DFT results

Compound, Space group, Functional, Result
C20H30Cl2MnN8O4, #2, r²SCAN+rVV10, average Bader charge of Mn 1.51 e; average Bader charge of C 0.36 e; average Bader charge of O -0.58 e; average Bader charge of N -0.92 e; average Bader charge of H 0.09 e; average Bader charge of Cl -0.76 e
Fr2ZnGe, #63, DFT-r2SCAN, average Bader charge of Fr 0.65 e; average Bader charge of Zn -0.17 e; average Bader charge of Ge -1.13 e
RbCeAuTe3, #63, r²SCAN+rVV10, average Bader charge of Rb 0.79 e; average Bader charge of Ce 1.68 e; average Bader charge of Au -0.40 e; average Bader charge of Te -0.69 e
TaPt9Sn2, P4/mmm, DFT-r2SCAN, average Bader charge of Ta 1.90 e; average Bader charge of Pt -0.47 e; average Bader charge of Sn 1.17 e
Pd3Sn2Ge, #11, DFT-r2SCAN, average Bader charge of Pd -0.51 e; average Bader charge of Sn 0.58 e; average Bader charge of Ge 0.38 e
Tl2GeS3, #2, r²SCAN+rVV10, average Bader charge of Tl 0.63 e; average Bader charge of Ge 1.39 e; average Bader charge of S -0.89 e
TaNi4Zn3, P4/mmm, DFT-r2SCAN, average Bader charge of Ta 0.87 e; average Bader charge of Ni -0.38 e; average Bader charge of Zn 0.22 e
Hf2TiNi2Pd2As4, Pm, DFT-r2SCAN, average Bader charge of Hf 1.71 e; average Bader charge of Ti 1.45 e; average Bader charge of Ni -0.12 e; average Bader charge of Pd -0.63 e; average Bader charge of As -0.84 e
Sc2Sn3, #43, DFT-r2SCAN, average Bader charge of Sc 1.40 e; average Bader charge of Sn -0.93 e
TaVW3, #63, DFT-r2SCAN, average Bader charge of Ta 0.62 e; average Bader charge of V 0.79 e; average Bader charge of W -0.47 e
Sc5Mg4Rh, #123, DFT-r2SCAN, average Bader charge of Sc 1.01 e; average Bader charge of Mg -0.62 e; average Bader charge of Rh -2.58 e
Ba3MnNpS6, #167, r²SCAN+rVV10, average Bader charge of Ba 1.48 e; average Bader charge of Mn 1.25 e; average Bader charge of Np 1.98 e; average Bader charge of S -1.28 e
Ca3AgIn, #63, DFT-r2SCAN, average Bader charge of Ca 1.20 e; average Bader charge of Ag -1.66 e; average Bader charge of In -1.95 e
Fr3RbTe2, #115, r²SCAN+rVV10, average Bader charge of Fr 0.72 e; average Bader charge of Rb 0.78 e; average Bader charge of Te -1.47 e
PtCu14Au, #38, DFT-r2SCAN, average Bader charge of Pt -0.62 e; average Bader charge of Cu 0.08 e; average Bader charge of Au -0.45 e
Au3Bi4, #12, r²SCAN+rVV10, average Bader charge of Au -0.53 e; average Bader charge of Bi 0.40 e